The (100) facet of CaMo₂O₄ [Fd-3m, no. 227] was studied in r²SCAN+U, where its energy of adsorption Ead of H bound to an anion equals 0.44 eV.